SnSi3 (space group Pmmn)
functional: DFT-r2SCAN
unit-cell volume: 187.3 Å³
number of atoms in the cell: 8

Ca2MnGaO5 (space group Pnma)
functional: DFT-r2SCAN
unit-cell volume: 439.6 Å³
number of atoms in the cell: 36

AgAuBr4 (space group No. 140)
functional: r²SCAN+rVV10
unit-cell volume: 646.8 Å³
number of atoms in the cell: 24

Nb2TaN3 (space group No. 139)
functional: DFT-PBEsol
unit-cell volume: 126.1 Å³
number of formula units Z: 2

NbS2Cl2 (space group No. 12)
functional: rev-vdW-DF2
unit-cell volume (Z = 4): 432.2 Å³

LaMg4Pt2 (space group No. 136)
functional: DFT-PBE
unit-cell volume: 299.7 Å³
number of atoms in the cell: 14

RuS (space group No. 129)
functional: vdW-DF2
unit-cell volume (Z = 2): 82.26 Å³
volume per atom: 20.57 Å³

NaCa3Al9Te16 (space group P1)
functional: DFT-r2SCAN
unit-cell volume: 915.5 Å³
number of formula units Z: 1